Calculations on YCuAl5 in P4/mmm with MACE-MPA-0 (machine-learned potential) yield a softest optical mode frequency at q = 0 (negative if unstable) of 123.8 cm⁻¹.